{"formula": "Cr2ReO6", "sg": "P42/mnm", "case": "absolute temperature 600 K", "xc": "r2SCAN+U", "lattice contribution to the thermal conductivity parallel to a [W/mK]": 15, "b-direction phonon thermal conductivity kph [W/mK]": 15, "LTC along the c-axis [W/mK]": 18}
{"formula": "SrCaZnBi2", "sg": "Cmc21", "case": "absolute temperature 300 K", "xc": "r2SCAN+rVV10", "lattice contribution to the thermal conductivity parallel to a [W/mK]": 1.9, "b-direction phonon thermal conductivity kph [W/mK]": 1.2, "LTC along the c-axis [W/mK]": 1.0}
{"formula": "Cu3Au-type VPt3", "case": "absolute temperature 600 K", "xc": "r2SCAN", "remark": "metallic, and in good metals electrons carry most of the heat; by PBEsol, their part is 46 W/(m K) at 300 K; the lattice part leaves out scattering by electrons, so may be too high", "lattice thermal conductivity (kL) [W/mK]": 3.0, "isotopically pure lattice thermal conductivity [W/mK]": 3.0, "lattice thermal conductivity κL for 100 nm grains [W/mK]": 2.5, "phonon thermal diffusivity Dph [mm²/s]": 1.1, "isochoric heat capacity per unit volume [MJ/(m³ K)]": 2.77, "mode-heat-capacity-weighted average anharmonic linewidth as a percentage of frequency": 2.8}
{"formula": "Sr2CaF6", "sg": "Immm", "case": "absolute temperature 600 K", "xc": "r2SCAN", "lattice contribution to the thermal conductivity parallel to a [W/mK]": 2.8, "b-direction phonon thermal conductivity kph [W/mK]": 2.5, "LTC along the c-axis [W/mK]": 2.7}
{"formula": "RbLuS2", "sg": "R-3m", "case": "absolute temperature 600 K", "xc": "r2SCAN+rVV10", "lattice contribution to the thermal conductivity parallel to a [W/mK]": 2.7, "b-direction phonon thermal conductivity kph [W/mK]": 2.7, "LTC along the c-axis [W/mK]": 1.6}
{"formula": "BaMg5Sb4", "sg": "P-3m1", "case": "absolute temperature 300 K", "xc": "r2SCAN+rVV10", "lattice contribution to the thermal conductivity parallel to a [W/mK]": 1.2, "b-direction phonon thermal conductivity kph [W/mK]": 1.2, "LTC along the c-axis [W/mK]": 1.4}
{"formula": "KH2PO4", "sg": "Fdd2", "case": "at 300 K", "xc": "r2SCAN", "lattice contribution to the thermal conductivity parallel to a [W/mK]": 2.0, "LTC along the c-axis [W/mK]": 1.4, "lab value": "KH2PO4 (I-42d): thermal conductivity = 1.3395 W/(m K) (in the basal plane, 319 K); KH2PO4 (tetragonal, I-42d): thermal conductivity = 1.21 W/(m K) (along c)"}
{"formula": "Nd3AgSiS7", "sg": "P63", "case": "absolute temperature 600 K", "xc": "r2SCAN", "lattice contribution to the thermal conductivity parallel to a [W/mK]": 0.92, "b-direction phonon thermal conductivity kph [W/mK]": 0.92, "LTC along the c-axis [W/mK]": 1.9}